{"formula": "tetragonal aluminum tantalate", "sg": "I41md", "xc": "PET-OMAD-S (machine-learned potential)", "volume of the unit cell (Z = 4) [Å³]": 247.5}